Calculated properties

perovskite dysprosium cobaltate was studied in r²SCAN+U (remark: 4f moments left out), where its total magnetic moment per atom equals 0.00 μ_B/atom.
A S-on-Se antisite defect in Cu<sub>2</sub>GeHgS<sub>2</sub>Se<sub>2</sub> (C2) (under the most favorable growth conditions for the defect) was studied in r²SCAN with HSE06 band edges, where its formation energy ΔE<sub>f</sub> with the Fermi level at the center of the bandgap equals 0.09 eV.
Within r²SCAN+rVV10 shifted to the HSE06 gap, As<sub>2</sub>Cs<sub>2</sub>MgSr (P-4m2) is found to have a real part of the refractive index at 589 nm with the electric field perpendicular to c of 3.01 and a RI at 589 nm (along c) of 2.97.
Within r²SCAN, the (0001) facet of hexagonal chromium disilicide (nonmagnetic calculation) is found to have a surface energy γ of 2.00 J/m^2.
Within mTASK, OsRuFe2P8 (C2/m) is found to have an effective mass of electrons of 1.14 mₑ.
Within HSE, Cr<sub>2</sub>O<sub>24</sub>P<sub>6</sub>Ti<sub>3</sub>V (P1) is found to have a calculated band gap of 1.64 eV.
Within r²SCAN, Ba12MgAu5 (Immm) is found to have a DOS at E<sub>F</sub> with SOC of 0.88 per eV per atom.
AgAlFe<sub>2</sub>Te<sub>4</sub> (I-42m) was studied in r²SCAN+rVV10, where its total magnetic moment per atom equals 0.00 μ_B/atom.
Within r²SCAN+rVV10, C<sub>10</sub>H<sub>16</sub>FeN<sub>6</sub>O<sub>2</sub> (Cc) is found to have a 2p orbital population per N atom (occupied states) of 3.0, a N 2p-band center vs. VBM (occupied states) of -6.62 eV, a 1s orbital population per H atom (occupied states) of 0.6 and a H 1s-band center vs. VBM (occupied states) of -7.04 eV.
Within r²SCAN, ZrAu (P4/nmm) is found to have a formation enthalpy of -0.60 eV atom⁻¹.
a-Si<sub>0.87</sub>Ca<sub>0.13</sub>O<sub>0.478</sub>N<sub>0.928</sub> was studied in r²SCAN+rVV10 (remark: a learned potential made the glass), where its amorphous limit of thermal conductivity (Cahill–Pohl) at room temperature equals 1.4 W/m-K, its glass-limit thermal conductivity from Cahill's formula for T ≫ Θ<sub>D</sub> equals 1.9 W/m-K, its v<sub>L</sub> equals 8.31 km s⁻¹ and its shear wave speed equals 4.81 km s⁻¹.
AgRhTe<sub>4</sub> (P2/m) was studied in r²SCAN+rVV10, where its imaginary part of the interband dielectric function at 0.5 eV equals 28, its imaginary part of the interband dielectric function at 0.75 eV equals 38, its imaginary part of the interband dielectric function at 1 eV equals 32, its imaginary part of the interband dielectric function at 1.25 eV equals 24, its imaginary part of the interband dielectric function at 1.5 eV equals 24 and its imaginary part of the interband dielectric function at 2 eV equals 20.
Within r²SCAN+rVV10, Ga2CuAsTe2 (I-4m2) is found to have an E<sub>hull</sub> of 17 meV/atom, a cohesive energy of 3.39 eV atom⁻¹, a crystal density of 5.82 g/cm³ and an E<sub>form</sub> (SOC) of -0.338 eV atom⁻¹.
S<sub>6</sub>Sb<sub>2</sub>V<sub>3</sub> (P6<sub>3</sub>/mcm) was studied in r²SCAN, where its avg. on-site spring constant k of V equals 267 N/m, its avg. on-site spring constant k of Sb equals 52 N/m and its avg. on-site spring constant k of S equals 172 N/m.
The (101) surface of MgZrN2 (I41/amd) (16.0 Å film) was studied in GGA-PBEsol, where its calculated smallest valence-to-conduction band gap at the same k-point equals 0.973 eV.
CsSe<sub>3</sub>TbZn (Cmcm) was studied in r²SCAN+rVV10, where its m<sub>h</sub>* (∥ a) equals 0.26 mₑ, its hole effective mass along the c axis equals 2.3 mₑ and its hole effective mass along b equals 4.2 mₑ.